## tetragonal PbNbNO2 in I4cm, No. 108
DFT (PBEsol) results
cell volume V: 270.6 Å³
number of atoms in the cell: 20

## orthorhombic TiMoC in Pmn2_1, No. 31
r2SCAN+SOC results
cell volume V: 74.92 Å³
number of formula units Z: 2

## RbTaSI4 in C2
PET-OMAD-S (machine-learned potential) results
cell volume V: 508.8 Å³
number of formula units Z: 2

## monoclinic Na2PtO3 in C2/m, No. 12
r2SCAN meta-GGA results
cell volume V: 268.2 Å³
number of atoms in the cell: 24

## monoclinic Ge2Sb2SeSTe3 in Cm, No. 8
PET-MAD-S 1.6 (machine-learned potential) results
cell volume V: 543.8 Å³
number of formula units Z: 2

## triclinic Sr3Hg9TeS11 in P1, No. 1
r2SCAN+rVV10 results
cell volume V (Z = 1): 626.6 Å³

## orthorhombic RuNiCu2Al4 in Pmmm, No. 47
r2SCAN meta-GGA results
cell volume V (8 atoms): 101.6 Å³

## tetragonal ZrGeTe in P4/nmm, No. 129
DFT (PBE) results
cell volume V: 132.1 Å³
number of formula units Z: 2

## rhombohedral CsRbSn2O3 in R-3m, No. 166
r2SCAN meta-GGA results
cell volume V (hexagonal axes): 527.9 Å³
number of formula units Z: 3
volume per atom: 25.14 Å³

## K2NaInF6 in Fm-3m
CHGNet 0.3.0 (machine-learned potential) results
cell volume V (Z = 4): 664.8 Å³

## rhombohedral NaSbS2 in R-3m, No. 166
MACE-MPA-0 (machine-learned potential) results
cell volume V (hexagonal axes): 282.3 Å³
number of atoms in the cell: 12

## cubic K3Bi
SCAN results
cell volume V: 633.9 Å³
number of formula units Z: 4
volume per atom: 39.62 Å³

## orthorhombic Li2CaTiO4 in Pmn2_1, No. 31
r2SCAN meta-GGA results
cell volume V (Z = 2): 188.8 Å³

## hexagonal Fe2(SeO3)3 in P6_3/m, No. 176
r2SCAN+D4 results
cell volume V (28 atoms): 390.0 Å³

## triclinic Sr7Mn4SnSb4O24 in P1, No. 1
HSE06 hybrid DFT results
cell volume V (Z = 1): 499.2 Å³
volume per atom: 12.48 Å³

## WV3Si2Ge2 in Pm
DFT (PBEsol) results
cell volume V: 111.5 Å³
number of atoms in the cell: 8

## orthorhombic TiV in Imma, No. 74
PET-OMat-S (machine-learned potential) results
cell volume V: 122.8 Å³
number of formula units Z: 4
volume per atom: 15.35 Å³

## ZrSnO4 in I41/amd
LDA+U results
cell volume V (24 atoms): 310.3 Å³

## trigonal InAlGa4As6 in P3m1, No. 156
PET-MAD-S 1.6+D3(BJ) (machine-learned potential) results
cell volume V (12 atoms): 280.8 Å³
volume per atom: 23.40 Å³

## monoclinic ZrO2
rigid-ion Morse (force field) results
cell volume V: 141.6 Å³
number of formula units Z: 4
volume per atom: 11.80 Å³

## Ni6SbAs in Cmmm
PET-OMat-S (machine-learned potential) results
cell volume V: 196.0 Å³
number of formula units Z: 2

## CsRbNpBr6 in P-31c
r2SCAN+rVV10 results
cell volume V: 743.8 Å³
number of atoms in the cell: 18

## TiTaMoAl9 in Fmm2
DFT (PBE) results
cell volume V: 749.2 Å³
number of formula units Z: 4

## trigonal Rb4TiPtBr12 in P-3m1, No. 164
SevenNet-0 (machine-learned potential) results
cell volume V (18 atoms): 651.2 Å³

## hexagonal Nb3VSe6 in P6_322, No. 182
PET-OMat-S (machine-learned potential) results
cell volume V (20 atoms): 408.8 Å³

## olivine LiNiPO4
r2SCAN meta-GGA results
cell volume V: 273.0 Å³
number of formula units Z: 4

## trigonal GaAlAsSb in P3m1, No. 156
PET-OMAD-S (machine-learned potential) results
cell volume V: 102.4 Å³
number of formula units Z: 1

## orthorhombic SrPb2F6 in Immm, No. 71
HSE06 hybrid DFT results
cell volume V (Z = 2): 309.0 Å³
volume per atom: 17.16 Å³

## trigonal InSiSe3 in P-31m, No. 162
vdW-DF-cx results
cell volume V (Z = 2): 246.1 Å³

## tetragonal Si2P2O in I4/mmm, No. 139
DFT (PBE) results
cell volume V (10 atoms): 194.2 Å³
volume per atom: 19.42 Å³

## W4Fe2Ge in Pnma
r2SCAN meta-GGA results
cell volume V: 796.3 Å³
number of formula units Z: 8
volume per atom: 14.22 Å³

## rhombohedral TiCl2 in R3m, No. 160
rVV10 results
cell volume V (hexagonal axes, Z = 3): 175.8 Å³
volume per atom: 19.53 Å³